Computed values

At the r2SCAN level, Ca2Mg2Ni15 (space group R-3m) shows an energy above hull (E_hull) of 33 meV/atom, a cohesive energy E_c of 4.14 eV atom⁻¹, a N(E_F) of 0.95 per eV per atom, a γ_band of 42.4 mJ/(mol K²) and a theoretical density of 6.85 g/cm3.

According to r2SCAN+U, Rh₃NiTl₂F₁₂ (space group R3̄m) has an energy above hull (E_hull) of 51 meV/atom, a N(E_F) of 0.25 per eV per atom, a γ_band of 10.6 mJ/(mol K²), a theoretical density of 5.87 g/cm3 and a formation energy with SOC of -1.859 eV atom⁻¹.